crystal & symmetry & functional & result \\
\hline
LaAtBr2 & P21/m & r2SCAN+rVV10 shifted to the HSE06 gap & refractive index for 589 nm light polarised parallel to the a-axis 2.23; real part of the refractive index for E ∥ b at 589 nm 2.33; refractive index n for 589 nm light polarised normal to (001) 2.33 \\
monoclinic Pm(SeO3)F & P21/m & r2SCAN shifted to the HSE06 gap & refractive index n for 589 nm light polarised nearly normal to the b–c plane 1.60; real part of the refractive index for E ∥ b at 589 nm 1.73; RI at 589 nm (8° from the c axis) 1.79 \\
orthorhombic Ba2MnNpS5 & Cmc21 & r2SCAN+rVV10 shifted to the HSE06 gap & refractive index for 589 nm light polarised parallel to the a-axis 2.55; real part of the refractive index for E ∥ b at 589 nm 2.65; nc(589 nm) 2.42 \\
monoclinic Na3Ti2VSe6 & C2/m & r2SCAN shifted to the HSE06 gap & refractive index for 589 nm light polarised parallel to the a-axis 1.47; real part of the refractive index for E ∥ b at 589 nm 1.75; refractive index n for 589 nm light polarised normal to (001) 2.55 \\
orthorhombic LiScNpS4 & Imma & r2SCAN shifted to the HSE06 gap & refractive index for 589 nm light polarised parallel to the a-axis 2.40; real part of the refractive index for E ∥ b at 589 nm 2.51; nc(589 nm) 2.47 \\
rhombohedral MgNiCm2O6 & R-3 & r2SCAN+U shifted to the HSE06 gap & refractive index perpendicular to the c axis at 589 nm 2.61; nc(589 nm) 2.55 \\
monoclinic MnSn5Se6 & C2/m & r2SCAN+rVV10 shifted to the HSE06 gap & RI at 589 nm (32° from the c axis) 5.39; index of refraction at 13° to the a-axis for a wavelength of 589 nm 5.67; real part of the refractive index for E ∥ b at 589 nm 5.57 \\
triclinic Na3BiO(OH)4·2H2O & P-1 & r2SCAN shifted to the HSE06 gap + SOC & RI at 589 nm (19° from the c axis) 1.68; refractive index n for 589 nm light polarised nearly normal to the b–c plane 1.73; refractive index n at 18° from [010] (λ = 589 nm) 1.76 \\